First-principles data

Within r²SCAN, a dilute Y impurity in B19 MoIr (Pmma, No. 51) is found to have a dilute heat of solution of Y of 0.95 eV, an Y solution enthalpy at saturation of 2.48 eV and a volume change per Y solute atom of 8.7 Å3.